Formula	Space group	Theory	Result
tetragonal titanium vanadium germanide TiVGe	No. 139	MACE-MPA-0 (machine-learned potential)	unit cell volume (Z = 4) 181.6 Å³
rock-salt silver fluoride	No. 225	r2SCAN+D4	unit cell volume 117.6 Å³; number of atoms in the cell 8
CsBF4	P4/nmm	HSE06	unit cell volume 213.6 Å³; number of formula units Z 2; volume per atom 17.80 Å³
zinc-blende silver chloride	-	PET-OMAD-S (machine-learned potential)	unit cell volume 204.1 Å³; number of formula units Z 4
silicon-II	-	vdW-DF	unit cell volume 65.75 Å³; number of atoms in the cell 4; volume per atom 16.44 Å³
rock-salt silver bromide	No. 225	MACE-MPA-0 (machine-learned potential)	unit cell volume (8 atoms) 200.4 Å³; volume per atom 25.05 Å³
BaZrP2	R-3m	r2SCAN	unit cell volume (hexagonal axes) 300.1 Å³; number of formula units Z 3; volume per atom 25.01 Å³
trigonal barium cadmium nitride BaCd2N2	No. 164	PET-MAD-S 1.6 (machine-learned potential)	unit cell volume 89.86 Å³; number of atoms in the cell 5